Calculated properties

* Ca<sub>2</sub>PuRuO<sub>6</sub> [P2<sub>1</sub>/c]: r2SCAN+U magnitude of m<sub>s</sub>(Pu) with SOC 3.31 μ_B, magnitude of m<sub>s</sub>(Ru) with SOC 1.11 μ_B, total spin mag. moment incl. SO coupling 1.86 μB per formula unit
* NaAc3Co2O9 [P321]: r2SCAN+U magnitude of m<sub>s</sub>(Co) with SOC 1.03 μ_B